At the PBEsol level, FeCoB (Ima2, #46) shows a conventional cell volume of 102.6 Å³ and a number of atoms in the cell of 12.
According to LDA, InAlN2 (P3m1) has a conventional cell volume (4 atoms) of 50.66 Å³ and a volume per atom of 12.66 Å³.
According to r²SCAN, Ba$_2$Ti$_3$O$_8$ (P4bm, #100) has a conventional cell volume of 431.1 Å³ and a number of atoms in the cell of 26.
According to r2SCAN+rVV10, RuPo2 (F-43m) has a conventional cell volume of 1296 Å³, a number of atoms in the cell of 48 and a volume per atom of 26.99 Å³.
According to r2SCAN+rVV10, Sc$_3$FeC$_4$ (Immm, #71) has a conventional cell volume of 177.7 Å³ and a number of formula units Z of 2.
At the HISS level, VGe$_2$ (I4/mmm, #139) shows a conventional cell volume (Z = 2) of 83.80 Å³ and a volume per atom of 13.97 Å³.
According to PBEsol, Ta$_3$Nb$_4$Rh (P4/mmm, #123) has a conventional cell volume of 136.5 Å³ and a number of atoms in the cell of 8.
According to SevenNet-l3i5 (machine-learned potential), Ru$_3$Ge (Pm$\bar{3}$m, #221) has a conventional cell volume of 57.03 Å³ and a number of formula units Z of 1.
At the r²SCAN level, Ta$_6$W$_5$Ir (Immm, #71) shows a conventional cell volume of 398.9 Å³ and a number of formula units Z of 2.
According to PET-OMat-S+D3(BJ) (machine-learned potential), TiO$_2$ (Fd$\bar{3}$m, #227) has a conventional cell volume (Z = 8) of 590.9 Å³.
At the MACE-MPA-0 (machine-learned potential) level, In2SbAs (P-4m2) shows a conventional cell volume (4 atoms) of 131.8 Å³ and a volume per atom of 32.95 Å³.
According to r2SCAN+rVV10, zinc-blende InBi has a conventional cell volume (8 atoms) of 302.7 Å³ and a volume per atom of 37.84 Å³.
According to r²SCAN, ZrTaB2 (Amm2) has a conventional cell volume (8 atoms) of 98.72 Å³ and a volume per atom of 12.34 Å³.
At the CHGNet 0.3.0 (machine-learned potential) level, trigonal Te (P3121) (remark: doubtful: it relaxed to a cell whose proportions differ from the given one's by over 8%) shows a conventional cell volume of 114.8 Å³ and a number of atoms in the cell of 3.
At the r2SCAN+rVV10 level, LiAlHO (Pm, #6) shows a conventional cell volume of 93.76 Å³ and a number of atoms in the cell of 8.
At the MACE-MPA-0 (machine-learned potential) level, YNi$_2$SiP (I4mm, #107) shows a conventional cell volume (10 atoms) of 146.6 Å³.